First-principles data

Q: What does LAK give for SrLa2RuO6 (R-3) (remark: another spin order may be lower)?
A: The magnetic moment per formula unit is 2.0 μB.

Task: estimate the r2SCAN+rVV10 result for Ce2AsBr2 (P-3m1).
Answer: magnetic moment per formula unit 0.00 μB

Task: estimate the r²SCAN result for Sc3MoC4 (Immm).
Answer: magnetic moment per formula unit 0.00 μB

Q: What does r²SCAN give for RhSn2 (I4/mcm)?
A: The magnetic moment per formula unit is 0.00 μB.